Calculated properties

Task: estimate the HSE06+D3 result for HgInAlTe₄ [I-4].
Answer: cell volume (Z = 2) 451.2 Å³ and volume per atom 32.23 Å³

Task: estimate the r2SCAN+U result for Sr7Cu8ZnO16 [Cm].
Answer: cell volume 833.9 Å³ and number of atoms in the cell 64

Task: estimate the r2SCAN result for Pd₂Cl₅F₃ [Cm].
Answer: cell volume 385.9 Å³ and number of formula units Z 2

Q: What does r2SCAN give for FeCo2RhPd2 [Amm2]?
A: The cell volume is 159.0 Å³, the number of formula units Z is 2 and the volume per atom is 13.25 Å³.